DFT results

Within r2SCAN with HSE06 band edges, an As vacancy (V_As) in BeSiAsP (Cc) is found to have an unpaired electron count at charge +1 of 0.00, an unpaired electron count at charge 0 of 1 and an unpaired electron count at charge -1 of 0.00.